crystal & symmetry & theory & result \\
\hline
HgSnSe$_{3}$ & C222 & r²SCAN+rVV10 & volume of the conventional unit cell 1801 Å³; number of formula units Z 12; volume per atom 30.01 Å³ \\
SbTe & P-3m1 & r²SCAN+rVV10 & unit cell volume (Z = 6) 388.8 Å³ \\
Sc6Ru5Ag & Immm & DFT (r2SCAN) & volume of the unit cell 401.8 Å³; number of atoms in the cell 24; volume per atom 16.74 Å³ \\
Ba$_{2}$Y$_{2}$Si$_{2}$O & I4/mmm & DFT-PBEsol & volume of the unit cell (Z = 2) 367.6 Å³; volume per atom 26.25 Å³ \\
Sc4Cu3Ag3 & Amm2 & DFT (r2SCAN) & cell volume 349.8 Å³; number of atoms in the cell 20 \\
TiTa$_{5}$Ni$_{2}$ & P-4m2 & DFT (r2SCAN) & cell volume V (8 atoms) 127.8 Å³; volume per atom 15.97 Å³ \\
MgZnSSe & P3m1 & DFT-PBE & cell volume 93.58 Å³; number of atoms in the cell 4; volume per atom 23.40 Å³ \\
Pb$_{2}$LaO$_{3}$I & P2$_{1}$/m & HSE06+D3 & volume of the unit cell (28 atoms) 598.1 Å³; volume per atom 21.36 Å³ \\
InSb$_{2}$Se$_{4}$Br & C2/m & hybrid DFT (HSE06) & volume of the conventional unit cell 929.0 Å³; number of atoms in the cell 32 \\
BiSeCl & Pnma & DFT (LDA) & unit-cell volume (Z = 4) 305.1 Å³ \\
Sr3Mn2TiO9 & P-3m1 & DFT (r2SCAN) & unit cell volume (Z = 1) 168.2 Å³ \\
LaRuRhPt$_{3}$ & Imma & DFT (r2SCAN) & unit cell volume (Z = 4) 434.8 Å³ \\
Cd$_{2}$ZnSe$_{3}$ & P3m1 & Stillinger-Weber (force field) & unit-cell volume 155.4 Å³; number of formula units Z 1 \\
RbKNaAs & P6$_{3}$mc & DFT-PBEsol & volume of the unit cell 268.0 Å³; number of atoms in the cell 8 \\
ScBN$_{2}$ & P-6m2 & rev-vdW-DF2 & conventional cell volume 122.3 Å³; number of atoms in the cell 12 \\
BaAl2 & P4/nmm & DFT-PBE & unit-cell volume (Z = 2) 176.2 Å³ \\